DFT results

cubic RuV15 (Pm-3m); r²SCAN; real part of the relative permittivity at 633 nm: 3.5; imaginary part of the relative permittivity at 633 nm: 24
hexagonal CuTi5 (P-62m); r²SCAN; real part of the relative permittivity at 633 nm: -3.4; imaginary part of the relative permittivity at 633 nm: 29
hexagonal scandium(II) iodide (ScI2) (P63mc); r2SCAN+rVV10; real part of the relative permittivity at 633 nm: 2.9; imaginary part of the relative permittivity at 633 nm: 0.39
orthorhombic IrMg8Pd2 (Immm); r²SCAN; real part of the relative permittivity at 633 nm: -9.7; imaginary part of the relative permittivity at 633 nm: 13
hexagonal HPU (P-6m2); r²SCAN; real part of the relative permittivity at 633 nm: 15; imaginary part of the relative permittivity at 633 nm: 12
rhombohedral As2PbSn2 (R-3m); r2SCAN+rVV10; real part of the relative permittivity at 633 nm: -16; imaginary part of the relative permittivity at 633 nm: 59
PtZn3 (Pmmn); r²SCAN; real part of the relative permittivity at 633 nm: -14; imaginary part of the relative permittivity at 633 nm: 13
tetragonal CGa2Ru2Y (P4/mmm); r²SCAN; real part of the relative permittivity at 633 nm: -1.8; imaginary part of the relative permittivity at 633 nm: 16
tetragonal BiPd5Te (P4/mmm); r²SCAN; real part of the relative permittivity at 633 nm: -5.9; imaginary part of the relative permittivity at 633 nm: 15
La2AgC (Cmcm); r²SCAN; real part of the relative permittivity at 633 nm: 3.0; imaginary part of the relative permittivity at 633 nm: 22
hexagonal InPtRh (P63/mmc); r²SCAN; real part of the relative permittivity at 633 nm: -4.6; imaginary part of the relative permittivity at 633 nm: 22
orthorhombic Hf2Ni2Sn (Cmmm); r²SCAN; real part of the relative permittivity at 633 nm: 6.1; imaginary part of the relative permittivity at 633 nm: 14